Simulation summary

| Crystal | Symmetry | System | Functional | Result |
|---|---|---|---|---|
| CoP4Ru3Y2 | C222 | - | DFT-PBEsol | compression modulus 178 GPa |
| η-Fe5Si3 | - | double counting: fixed, bands: pbesol, kelvin: 600 | PBEsol+DMFT at 600 K with a fixed double counting | proportion of states on the magnetic ions at the poorer edge of the DMFT band gap, defined as 0 if the gap is absent or set by a broad band 0.00 % |